First-principles data

We ran DFT-r2SCAN on Hf3N2 (R-3c) and found that its CIELAB lightness is 70, its colour parameter a* is 2, its b* (CIELAB color) is 8 and its CIELAB chroma C* is 8.

We ran r2SCAN+rVV10 on Ba2AgGa (R3m) and found that its CIELAB lightness is 82, its colour parameter a* is -2, its b* (CIELAB color) is 13 and its CIELAB chroma C* is 14.